{"formula": "YIn(BO3)2", "sg": "R-3", "xc": "r²SCAN+rVV10", "conventional cell volume (hexagonal axes, 30 atoms) [Å³]": 332.4}
{"formula": "Mg₄HgSTe₄", "sg": "#160", "xc": "DFT (PBEsol)", "volume of the unit cell (hexagonal axes) [Å³]": 938.1, "number of formula units Z": 3, "volume per atom [Å³]": 31.27}
{"formula": "NaInGeO₄", "sg": "#82", "xc": "r²SCAN+rVV10", "unit cell volume (Z = 2) [Å³]": 221.0, "volume per atom [Å³]": 15.79}
{"formula": "lithium titanium silicide (LiTi₄Si₄)", "sg": "#12", "xc": "r2SCAN meta-GGA", "cell volume [Å³]": 264.8, "number of formula units Z": 2}
{"formula": "lithium aluminum niobium oxide (LiAl₂NbO₆)", "sg": "#146", "xc": "r²SCANh", "cell volume V (hexagonal axes, Z = 3) [Å³]": 282.3}
{"formula": "KNaTeBr₆", "sg": "#149", "xc": "DFT (PBEsol)", "cell volume V (9 atoms) [Å³]": 324.4, "volume per atom [Å³]": 36.05}
{"formula": "BaAg₂GeSeS₃", "sg": "#8", "xc": "r2SCAN meta-GGA", "unit cell volume (16 atoms) [Å³]": 391.4, "volume per atom [Å³]": 24.46}
{"formula": "As₄SiS₈", "sg": "#216", "xc": "DFT (PBEsol)", "unit-cell volume [Å³]": 1117, "number of formula units Z": 4, "volume per atom [Å³]": 21.48}
{"formula": "barium scandium silver telluride (BaScAgTe₃)", "sg": "#63", "xc": "r2SCAN meta-GGA", "unit cell volume (Z = 4) [Å³]": 743.6}
{"formula": "ZnSiAsP", "sg": "#24", "xc": "DFT (PBEsol)", "unit cell volume [Å³]": 319.1, "number of atoms in the cell": 16}
{"formula": "calcium lead hydride (Ca₃PbH₂)", "sg": "#63", "xc": "r2SCAN meta-GGA", "cell volume (Z = 4) [Å³]": 534.2, "volume per atom [Å³]": 22.26}
{"formula": "Nb3Co4Ge4", "sg": "Immm", "xc": "DFT (PBEsol)", "unit-cell volume (Z = 2) [Å³]": 298.7}
{"formula": "actinium cobalt germanide (AcCo₂Ge₂)", "sg": "#139", "xc": "r2SCAN meta-GGA", "conventional cell volume [Å³]": 185.7, "number of atoms in the cell": 10}
{"formula": "In₄AlN₃As₂", "sg": "#8", "xc": "r2SCAN meta-GGA", "unit cell volume [Å³]": 370.0, "number of formula units Z": 2, "volume per atom [Å³]": 18.50}
{"formula": "Zn₂Sn₂PAs₃", "sg": "#5", "xc": "MACE-MPA-0 (machine-learned potential)", "unit cell volume [Å³]": 406.7, "number of atoms in the cell": 16}
{"formula": "TiCoGe", "sg": "Pnma", "xc": "r2SCAN meta-GGA", "unit cell volume (Z = 4) [Å³]": 164.4}
{"formula": "ScIr3B4", "sg": "P63/m", "xc": "r2SCAN meta-GGA", "volume of the conventional unit cell [Å³]": 172.0, "number of atoms in the cell": 16, "volume per atom [Å³]": 10.75}
{"formula": "platinum gold fluoride (PtAuF₄)", "sg": "#12", "xc": "SevenNet-0 (machine-learned potential)", "volume of the conventional unit cell [Å³]": 200.7, "number of atoms in the cell": 12, "volume per atom [Å³]": 16.72}
{"formula": "chromous phosphate (Cr₃(PO₄)₂)", "sg": "#14", "xc": "r²SCAN+U", "volume of the unit cell [Å³]": 306.5, "number of formula units Z": 2}
{"formula": "zirconium(III) chloride (ZrCl₃)", "sg": "#63", "xc": "r²SCAN+D4", "unit cell volume [Å³]": 396.6, "number of formula units Z": 4}
{"formula": "strontium telluride (SrTe₂)", "sg": "#15", "xc": "DFT (PBEsol)", "cell volume V [Å³]": 420.4, "number of formula units Z": 4}
{"formula": "Sb₂Al₂NAs₃", "sg": "#115", "xc": "LAK", "cell volume (Z = 1) [Å³]": 198.2}
{"formula": "scandium tin selenide (Sc₂SnSe)", "sg": "#166", "xc": "DFT-LDA", "unit cell volume (hexagonal axes) [Å³]": 251.0, "number of atoms in the cell": 12, "volume per atom [Å³]": 20.92}
{"formula": "intermetallic NiAl₅", "sg": "#164", "xc": "DFT (PBEsol)", "conventional cell volume (6 atoms) [Å³]": 89.04, "volume per atom [Å³]": 14.84}